Crystal & Space group & Theory & Remark & Result \\
\hline
Bi$_{3}$SCl$_{7}$ & P3m1, #156 & r2SCAN+rVV10 & - & density 4.57 g cm⁻³; formation energy with respect to competing phases 36 meV atom⁻¹; E$_{coh}$ per atom 2.89 eV per atom \\
RuAgCu$_{2}$ & P4/mmm, #123 & PBE & doubtful: it includes the strain energy of another functional's geometry & ΔH$_{f}$ 0.34 eV per atom \\